Calculated properties

scandium on top of germanium (111) / DFT (r2SCAN) / areal energy density of the interface -3.54 J/m²